Simulation summary

| Formula | Method | Binding energy (BE) [eV] | Program/erase window [V] | log10 retention time (s) | Base-10 logarithm of the erase time t_erase in s |
|---|---|---|---|---|---|
| Sc–V_O–Sc complex (threefold O site) in 4-nm-thick HfO2 on 3.35-nm-thick SiO2 | VASP (PBEsol, Makov-Payne) | 1.71 | 2.88 | 5.18 | -3.70 |